r²SCAN predicts that LaRuGe2Si (space group I4mm, tetragonal) (remark: metallic, and in good metals electrons carry most of the heat) has a B/G ratio of 1.90, a longitudinal wave speed cL of 5.08 km s⁻¹, a shear wave velocity of 2.83 km s⁻¹, an average sound velocity of 3.15 km s⁻¹, a Debye temperature of 349 K and a minimum phonon thermal conductivity of 0.83 W/(m K).
PET-MAD-S 1.6 (machine-learned potential) gives Cs3Rb3H3BrCl2 (space group Cm, monoclinic) an E_form of -1.21 eV/atom.
r2SCAN+rVV10 predicts that YMnInTe3 (space group Pnma, orthorhombic) has a me*[100] of 0.97 m₀, an effective electron mass in the c direction of 2.2 m₀ and an electron effective mass me* along the b direction of 2.8 m₀.
r²SCAN gives LaNiSn (space group C2/m, monoclinic) a bare intraband plasma frequency ħω_p of 3.44 eV, a lowest principal unscreened plasma frequency of 3.31 eV, a first (lowest) plasmon energy of 13.07 eV, a solar-weighted absorptance of an optically thick sample of 47 %, a visible light transmittance of a 10 nm film of 29 % and a hyperbolic bandwidth of 0.00 eV.
r2SCAN+rVV10 gives Cmcm SrSn(001) on I41/a CaWO4(101) a shortest film–substrate distance of 2.45 Å and a dipole potential step across the interface of 0.886 eV.
HSE06 + spin-orbit coupling predicts that the Ga0.5Al0.5As–Al0.0625Ga0.9375As0.9375P0.0625 heterointerface on GaAs(001) has a conduction band discontinuity ΔEc (positive if higher in Al0.0625Ga0.9375As0.9375P0.0625) of -0.308 eV, a valence band discontinuity ΔEv (positive if higher in Ga0.5Al0.5As) of -0.231 eV, a calculated bandgap of Ga0.5Al0.5As of 1.956 eV and a calculated bandgap of Al0.0625Ga0.9375As0.9375P0.0625 of 1.417 eV.
r2SCAN + spin-orbit coupling predicts that Ag2PbGaF8 (space group P2/m, monoclinic) has a m_orb(Ag) for M ∥ b of 0.040 μ_B and an orbital moment of Ag with magnetisation in the [0.11 0 1] direction of 0.053 μ_B.
HSE predicts that Y5Zr2BCl12 (space group P-1, triclinic) has a calculated energy gap of 0.00 eV.
r²SCAN gives TlCrO4 (space group Pnma, orthorhombic) a VB1–VB2 splitting of 0.00 eV.
r²SCAN predicts that MgGaON (space group Pca2_1, orthorhombic) (at T = 600 K) has a median phonon mean free path for heat conduction of 68 nm, a median phonon group velocity (heat-carrying modes) of 3.7 km s⁻¹ and a median lifetime of heat-carrying phonons of 16 ps.
HSE gives AgInSn2 (space group P4/mmm) an elastic modulus C13 of 43.55 GPa, an elastic modulus C33 of 54.41 GPa, an elastic modulus C44 of 14.37 GPa, a Poisson's ratio (Voigt–Reuss–Hill average) of 0.396, a polycrystalline longitudinal elastic wave velocity vl of 2.879 km s⁻¹ and a transverse sound velocity vt of the polycrystalline aggregate of 1.194 km s⁻¹.
r²SCAN predicts that Sc2SiSe (space group R-3m, rhombohedral) has a bulk elastic modulus of 79 GPa.
r²SCAN gives LaBiO2Se (space group I4mm) (remark: without LO-TO splitting) a highest Γ-point phonon frequency of 434 cm⁻¹.
r2SCAN+rVV10 with HSE06 band edges predicts that a selenium-on-sulfur antisite defect in Ag2In2SeS3 (space group C2, monoclinic) (Wyckoff position 4c at (0.25, 0.23, 0.26), growth conditions giving the defect its lowest formation energy) has a defect formation enthalpy with the Fermi energy at midgap of 0.00 eV.
GGA-PBEsol predicts that MgMnTeO6 (space group P312, trigonal) (remark: not the ground state) has a lowest zone-centre optic mode frequency (negative when imaginary) of 171.9 cm⁻¹.
r2SCAN+rVV10 gives a R-3c AlF3(01-12)/Fm-3m Ni(100) stack (remark: this method missed its lab check) an out-of-plane ε∞ of the film of 1.98.